With DFT (PBEsol), we obtain for wurtzite HgTe a cell volume V (4 atoms) of 138.6 Å³. Calculations on EuMg5 in F-43m with HSE12s yield a conventional cell volume (Z = 4) of 654.8 Å³. With r2SCAN+D4, we obtain for BiCl3 in #148 a unit-cell volume (hexagonal axes, 24 atoms) of 761.0 Å³. With rigid-ion Morse (force field), we obtain for Ca2ZrTiO6 in #123 a unit cell volume of 127.2 Å³ and a number of atoms in the cell of 10.